Calculated properties

Within PBEsol+DMFT at 600 K, the manganese oxide Mn5O9 (P2/m) (double counting: following, kelvin: 600) is found to have a magnetic-ion contribution to the states at the poorer edge of that gap of 28 %.
Within PBEsol+DMFT at 600 K, BMn2O4 (P21/c) is found to have a magnetic-ion contribution to the states at the poorer edge of that gap of 64 %.